Simulation summary

r²SCAN+rVV10 predicts that K3Ag2PdCl9 (space group P-3m1) has an energy above hull of 6 meV/atom, a cohesive energy of 3.05 eV/atom, a states at Fermi level of 0.16 per eV per atom, an unenhanced Sommerfeld coefficient of 5.9 mJ/(mol K²) and a density of 3.37 g/cm³.

PBEsol predicts that NiAl3 (space group No. 47) has a lowest optical phonon at the zone centre (negative if imaginary) of 133.8 cm⁻¹, a mean linear thermal expansion coefficient at 300 K of 19.85 10⁻⁶/K, a mean Grüneisen parameter at 300 K of 2.525, a heat capacity at constant pressure at 300 K of 95.00 J/(mol K) and an entropy at 298.15 K of 111.84 J/(mol K). Experimentally, NiAl3 (orthorhombic, Pnma) has a standard entropy of 110.7 J/(mol K) (298 K).